ZrHf2TeS4Se (Cm, No. 8) / r²SCAN+D3(BJ) / average distance between S and its 3 nearest neighbours 2.547 angstrom / average distance between Te and its 3 nearest neighbours 2.889 angstrom
Sn3TiTe4S4 (P2/m, No. 10) / rVV10 / average distance between S and its 3 nearest neighbours 2.620 angstrom / average distance between Te and its 3 nearest neighbours 2.975 angstrom